LaCrIrO6 in P-31c | r²SCAN+U | volume of the unit cell: 236.5 Å³ | number of atoms in the cell: 18 | volume per atom: 13.14 Å³
Al2CN2O2 in P63/mmc | GGA-PBEsol | unit cell volume (14 atoms): 138.1 Å³
Mg₂Pb₃S₅ in R3̄m | MACE-MPA-0 (machine-learned potential) | unit cell volume (hexagonal axes): 697.4 Å³ | number of formula units Z: 3 | volume per atom: 23.25 Å³
LaAl in Pm3̄m | HSEsol | volume of the conventional unit cell: 53.39 Å³ | number of formula units Z: 1
Hf₂W₂N₃ in Imm2 | r²SCAN+SOC | cell volume V: 167.4 Å³ | number of atoms in the cell: 14
Re₁₁MnC₄ in Amm2 | GGA-PBE | volume of the conventional unit cell (Z = 2): 390.7 Å³
Pd₂InMg in Fm3̄m | r²SCAN | unit cell volume (Z = 4): 265.4 Å³
Zr₅Ga₃ in P6₃/mcm | GGA-PBE | cell volume V (Z = 2): 327.4 Å³
InGa₂As₂Bi in P3m1 | WC | conventional cell volume (6 atoms): 168.0 Å³
ScMgSb in P4/nmm | r²SCAN | unit-cell volume: 138.9 Å³ | number of atoms in the cell: 6
CsBaBiWO₆ in F4̄3m | r²SCAN | unit cell volume: 633.6 Å³ | number of formula units Z: 4
(C₄H₄N₂)(C₂Cl₂) in Pmmm | r²SCAN+D4 | unit-cell volume (Z = 1): 338.0 Å³ | volume per atom: 24.14 Å³
SmPdCd in P6̄2m | r²SCAN | cell volume V (Z = 3): 200.8 Å³
zinc-blende ZnSe | RPBE | unit cell volume: 203.8 Å³ | number of atoms in the cell: 8
HoCo2Sb2 in I4/mmm | GGA-PBE | unit cell volume (Z = 2): 194.2 Å³
B₄P₂AsSb in P3m1 | WC | conventional cell volume (Z = 1): 110.9 Å³ | volume per atom: 13.86 Å³
copper iron selenide in P4̄2m | r²SCAN | volume of the unit cell (8 atoms): 171.3 Å³
Ga₂AlSbAs₂ in P3m1 | GGA-PBE | unit cell volume: 155.2 Å³ | number of formula units Z: 1
AlGaO₂ in Cc | r²SCAN | conventional cell volume: 240.0 Å³ | number of formula units Z: 4
Ti2MoSe2Te4 in P3m1 | rev-vdW-DF2 | cell volume V: 227.4 Å³ | number of atoms in the cell: 9
Zr2TiO3 in P-62m | r²SCAN+U | conventional cell volume: 73.14 Å³ | number of formula units Z: 1
CuAl2-type iron digermanide | GGA-PBEsol | unit-cell volume: 164.6 Å³ | number of atoms in the cell: 12
Ta₂VWN₄ in P3m1 | GGA-PBEsol | unit cell volume (Z = 1): 79.46 Å³
Ru2Al3 in I4/mmm | BLYP | volume of the conventional unit cell (10 atoms): 145.3 Å³